Compound; Space group; Theory; Result
LiCd2GaSe4; I-4; r²SCAN+rVV10; "nearest neighbours (Ga–Se) 2.41 Å; nearest neighbours (Li–Se) 2.49 Å; nearest neighbours (Cd–Se) 2.64 Å"
Cd1 O3 V1; Pnma; r²SCAN+U; "nearest neighbours (V–O) 1.67 Å; nearest neighbours (Cd–O) 2.21 Å"
MnRhGa2; P4/mmm; r2SCAN; "nearest neighbours (Rh–Ga) 2.59 Å; nearest neighbours (Mn–Ga) 2.66 Å"
CsBiIn2Cl6; R3; r²SCAN+rVV10; "nearest neighbours (Bi–Cl) 2.72 Å; nearest neighbours (In–Cl) 2.96 Å; nearest neighbours (Cs–Cl) 3.31 Å"
La1 Pt2 Sb1 Sn1; P4/nmm; r2SCAN; "nearest neighbours (Pt–Sb) 2.60 Å; nearest neighbours (Pt–Sn) 2.68 Å; nearest neighbours (La–Pt) 3.43 Å"
Au4 La3 Si4; Immm; r2SCAN; "nearest neighbours (Si–Si) 2.40 Å; nearest neighbours (Au–Si) 2.47 Å; nearest neighbours (La–Au) 3.24 Å; nearest neighbours (La–Si) 3.27 Å"
Ca1 Mg1 Si1; Pnma; r2SCAN; "nearest neighbours (Mg–Si) 2.73 Å; nearest neighbours (Ca–Si) 3.08 Å"
Co1 Os3 Y2; R-3m; r2SCAN; "nearest neighbours (Os–Os) 2.63 Å; nearest neighbours (Co–Os) 2.65 Å; nearest neighbours (Y–Os) 3.09 Å"
Ca1 Nb2 O6; P-31m; r2SCAN; "nearest neighbours (Nb–O) 1.99 Å; nearest neighbours (Ca–O) 2.40 Å"
Cs3Y2Br9; R-3c; r²SCAN+rVV10; "nearest neighbours (Y–Br) 2.70 Å; nearest neighbours (Cs–Br) 3.82 Å"
C13H10F3N3O2; P-1; r²SCAN+rVV10; "nearest neighbours (H–O) 0.97 Å; nearest neighbours (H–N) 1.04 Å; nearest neighbours (C–H) 1.08 Å; nearest neighbours (C–O) 1.24 Å; nearest neighbours (C–N) 1.29 Å; nearest neighbours (C–F) 1.34 Å"
Rb2CdSnTe4; I-42m; r²SCAN+rVV10; "nearest neighbours (Sn–Te) 2.78 Å; nearest neighbours (Cd–Te) 2.88 Å; nearest neighbours (Rb–Rb) 3.70 Å"
Ba2 Ge3 Ni1 Pt4; P-4m2; r2SCAN; "nearest neighbours (Ni–Pt) 2.55 Å; nearest neighbours (Pt–Ge) 2.55 Å; nearest neighbours (Ba–Ni) 3.35 Å"
Al1 Ni4 Y1; F-43m; r2SCAN; "nearest neighbours (Ni–Ni) 2.39 Å; nearest neighbours (Ni–Al) 2.84 Å; nearest neighbours (Y–Ni) 2.85 Å"
Ni3Pd; Pmm2; r2SCAN; "nearest neighbours (Ni–Ni) 2.50 Å; nearest neighbours (Ni–Pd) 2.54 Å"
C7H9N; C2/c; r²SCAN+rVV10; "nearest neighbours (C–H) 1.09 Å; nearest neighbours (C–N) 1.33 Å; nearest neighbours (C–C) 1.39 Å"
MnTcCl6; C2; r²SCAN+U+rVV10; "nearest neighbours (Tc–Cl) 2.36 Å; nearest neighbours (Mn–Cl) 2.51 Å"
Be2PtBr8; C2/m; r²SCAN+rVV10; "nearest neighbours (Be–Br) 2.09 Å; nearest neighbours (Pt–Br) 2.49 Å"
C20H14N6PdS4; P-1; r²SCAN+rVV10; "nearest neighbours (C–H) 1.08 Å; nearest neighbours (C–N) 1.16 Å; nearest neighbours (C–C) 1.37 Å; nearest neighbours (C–S) 1.73 Å; nearest neighbours (Pd–S) 2.29 Å"
H1 O6 Pr1 Se2; Pca2_1; r²SCAN+rVV10; "nearest neighbours (H–O) 0.99 Å; nearest neighbours (Se–O) 1.67 Å; nearest neighbours (Pr–O) 2.47 Å"
C17H16N2O5; Cc; r²SCAN+rVV10; "nearest neighbours (C–H) 1.08 Å; nearest neighbours (C–O) 1.21 Å; nearest neighbours (O–N) 1.23 Å; nearest neighbours (C–C) 1.38 Å; nearest neighbours (C–N) 1.41 Å"
Cu1 Mg14 Ni1 O16; P4/mmm; r²SCAN+U; "nearest neighbours (Mg–O) 2.08 Å; nearest neighbours (Cu–O) 2.10 Å; nearest neighbours (Ni–O) 2.10 Å"
C20H30N10P2PtS2; P-1; r²SCAN+rVV10; "nearest neighbours (C–H) 1.08 Å; nearest neighbours (C–N) 1.33 Å; nearest neighbours (C–S) 1.74 Å; nearest neighbours (C–P) 1.85 Å; nearest neighbours (Pt–P) 2.28 Å"
C9H10CeNO12; P-1; r²SCAN+rVV10; "nearest neighbours (H–O) 0.97 Å; nearest neighbours (H–C) 1.08 Å; nearest neighbours (C–O) 1.23 Å; nearest neighbours (N–C) 1.33 Å; nearest neighbours (C–C) 1.39 Å; nearest neighbours (Ce–O) 2.45 Å"
Cr1 O8 Tc2; C2/m; r²SCAN+rVV10; "nearest neighbours (Tc–O) 1.69 Å; nearest neighbours (Cr–O) 1.93 Å"
La1 Li1 N4 Zr2; Cmcm; r2SCAN; "nearest neighbours (Li–N) 1.91 Å; nearest neighbours (Zr–N) 2.16 Å; nearest neighbours (La–N) 2.47 Å"
Nb2 S6 V1; C2/m; r²SCAN+rVV10; "nearest neighbours (Nb–S) 2.33 Å; nearest neighbours (V–S) 2.42 Å"
Ba1 K2 O4 Os1; I-4m2; r2SCAN; "nearest neighbours (Os–O) 1.89 Å; nearest neighbours (K–O) 2.56 Å; nearest neighbours (Ba–O) 2.87 Å"
Ag8 Ba1 Te6; R-3; r²SCAN+rVV10; "nearest neighbours (Ag–Te) 2.75 Å; nearest neighbours (Ba–Te) 3.43 Å"
Li1 Na2 Sb1; P6_3/mmc; r²SCAN+rVV10; "nearest neighbours (Li–Sb) 2.86 Å; nearest neighbours (Na–Na) 3.13 Å"
Cu2OF2; Ibam; r2SCAN; "nearest neighbours (Cu–O) 1.92 Å; nearest neighbours (Cu–F) 1.95 Å"
La4SnAs2S; P2/m; r²SCAN+rVV10; "nearest neighbours (La–As) 3.04 Å; nearest neighbours (La–S) 3.10 Å; nearest neighbours (La–Sn) 3.16 Å"